According to r²SCAN, a neutral C vacancy in K2CO3 in P21/c (24-atom cell) has an average outward movement of the atoms coordinating the defect site of -0.393 Å and a maximum host-atom displacement of 1.232 Å.
At the r²SCAN level, neutral antisite Si on the Sn sublattice (next to 4 Ge) in SnGe4Si in Pm (24 atoms/cell) shows an average outward movement of the atoms coordinating the defect site of -0.149 Å and a maximum host-atom displacement of 0.198 Å.
At the r²SCAN level, neutral antisite In on the Sr sublattice (13-fold site) in Sr6AgIn in C2/m (32 atoms/cell) shows an average outward movement of the atoms coordinating the defect site of -0.107 Å and a maximum host-atom displacement of 0.487 Å.
At the r²SCAN level, neutral antisite Ge on the Ni sublattice in PdNiGe in P4/nmm (24 atoms/cell) (remark: doubtful: the result may have an error that comes from the set-up or the analysis) shows an average outward movement of the atoms coordinating the defect site of 0.044 Å.
At the r²SCAN level, a neutral Mo monovacancy in Sc3MoN4 in P2/c (32 atoms/cell) shows an average outward movement of the atoms coordinating the defect site of 0.086 Å and a maximum host-atom displacement of 0.182 Å.
According to r²SCAN, a neutral Mo monovacancy in MoCo2Ni in I4/mmm (32 atoms/cell) has an average outward movement of the atoms coordinating the defect site of -0.074 Å and a maximum host-atom displacement of 0.103 Å.
According to r²SCAN, a neutral Na monovacancy in NaLaCoWO6 in P2_1/m (40 atoms/cell) has an average outward movement of the atoms coordinating the defect site of 0.095 Å and a maximum host-atom displacement of 0.156 Å.
According to r²SCAN, a neutral P monovacancy (site 5 of 6) in In3GaAl2P6 in Cm (36 atoms/cell) has an average outward movement of the atoms coordinating the defect site of -0.145 Å and a maximum host-atom displacement of 0.681 Å.
According to r²SCAN, neutral antisite Sc on the Zr sublattice in Sc3ZrSn2 in P-4m2 (24 atoms/cell) has an average outward movement of the atoms coordinating the defect site of 0.003 Å and a maximum host-atom displacement of 0.023 Å.
At the PBEsol level, a neutral Ho vacancy in HoVO4 in I41/amd (36-atom cell) shows an average outward movement of the atoms coordinating the defect site of 0.121 Å and a maximum host-atom displacement of 0.190 Å.
According to r²SCAN, a neutral K monovacancy (14-fold site) in K3Au3As2 in R-3m (32 atoms/cell) has an average outward movement of the atoms coordinating the defect site of -0.094 Å and a maximum host-atom displacement of 0.553 Å.
At the r²SCAN level, a neutral Pd-on-Ga antisite (4-fold site) in Y2Pd4Ga3Ge in P-4m2 (30-atom cell) shows an average outward movement of the atoms coordinating the defect site of 0.166 Å and a maximum host-atom displacement of 0.207 Å.
At the r2SCAN+rVV10 level, a neutral O monovacancy in WTlOBr4 in C2/m (28 atoms/cell) shows an average outward movement of the atoms coordinating the defect site of 0.192 Å and a maximum host-atom displacement of 0.356 Å.
At the r²SCAN level, a neutral N monovacancy (4-fold site) in In5AlN2As4 in P3m1 (36 atoms/cell) shows an average outward movement of the atoms coordinating the defect site of 0.065 Å and a maximum host-atom displacement of 0.707 Å.
According to PBEsol, neutral antisite Y on the Cu sublattice in YNiCu in Pmma (24 atoms/cell) has an average outward movement of the atoms coordinating the defect site of 0.149 Å and a maximum host-atom displacement of 0.421 Å.
At the r²SCAN level, neutral antisite Ir on the Rh sublattice in Ir3Rh in C2/m (32 atoms/cell) shows an average outward movement of the atoms coordinating the defect site of -0.002 Å and a maximum host-atom displacement of 0.008 Å.
At the r²SCAN level, a neutral Ta-on-Co antisite (next to 8 Co, 2 Nb, 1 Ta and 1 W) in TaNbWCo9 in Amm2 (24-atom cell) shows an average outward movement of the atoms coordinating the defect site of 0.071 Å and a maximum host-atom displacement of 0.160 Å.
At the r²SCAN level, a neutral As monovacancy (next to 6 Hf) in HfZrSbAs in P-3m1 (32 atoms/cell) shows an average outward movement of the atoms coordinating the defect site of -0.089 Å and a maximum host-atom displacement of 0.109 Å.
According to r²SCAN, neutral antisite Ni on the Pt sublattice in V6PtNi in Pm-3 (32 atoms/cell) has an average outward movement of the atoms coordinating the defect site of -0.044 Å and a maximum host-atom displacement of 0.044 Å.